DFT results

Within r2SCAN meta-GGA, Ag4Pb [C2/m] (remark: doubtful: the cells may differ in a second way, such as a distortion that only some of them made, so their differences needn't come from the stated change) is found to have a volume of the unit cell of 196.2 Å³, a number of formula units Z of 2 and a volume per atom of 19.62 Å³. NaMn6Ge6 [P6/mmm] was studied in r2SCAN meta-GGA, where its volume of the unit cell (13 atoms) equals 190.8 Å³. LiHgI [Cmcm] was studied in r2SCAN+rVV10, where its volume of the unit cell (Z = 8) equals 654.2 Å³ and its volume per atom equals 27.26 Å³. Within DFT (PBE), Nd11Mn4In9 [Cmmm] is found to have a volume of the unit cell (48 atoms) of 1287 Å³. NaW2N2F7 [Cm] was studied in r2SCAN meta-GGA, where its volume of the unit cell equals 350.2 Å³, its number of formula units Z equals 2 and its volume per atom equals 14.59 Å³. Within r2SCAN+rVV10, Ga2TaSe5 [P-1] is found to have a volume of the unit cell of 772.2 Å³, a number of formula units Z of 4 and a volume per atom of 24.13 Å³. Within r2SCAN meta-GGA, CaScSiH [P-6m2] is found to have a volume of the unit cell (4 atoms) of 77.07 Å³. Within MS2, scheelite calcium tungstate is found to have a volume of the unit cell (Z = 4) of 311.1 Å³ and a volume per atom of 12.96 Å³.